Within HSE, Hg₃BO₃ (R3̄c) is found to have a theoretical minimum direct band gap of 3.75 eV.
Ti₂Ba₃O₇ (I4/mmm) was studied in r²SCAN, where its D_calc equals 6.01 g cm⁻³, its E_hull (compound itself excluded from the hull) equals 7 meV/atom and its E_coh per atom equals 6.28 eV atom⁻¹.
VSbO₄ (Cc) was studied in r²SCAN, where its D_calc equals 5.26 g cm⁻³ and its E_coh per atom equals 5.14 eV atom⁻¹. Experiment gives VSbO4 (P42/mnm) a density of 5980 kg/m³.
Within GGA-PBE, neutral Gaᵢ in Al₂GaInN₄ (Cm) (cell size N_atoms = 32) is found to have a max. displacement of host atoms of 1.621 Å.